Computed values

crystal; space group; functional; calculated band gap [eV]
Ga5O7(OH); #186; DFT-HSE06; 4.36
Li6H2ClF3; Cm; DD-r2SCANH+SOC; 7.46
RuZn6; Pm-3; DFT-r2SCAN; 0.00
KLiCdH4; #173; DFT-HSE06; 5.12